First-principles data

r2SCAN+U predicts that monoclinic CaMnO5Sr3 (space group C2/m) (remark: the magnetic order is undecided) has a total spin moment of 0.00 μB/formula unit.

r2SCAN+rVV10 gives monoclinic Cl4F2K2V (space group C2/m) a total spin moment of 0.00 μB/formula unit.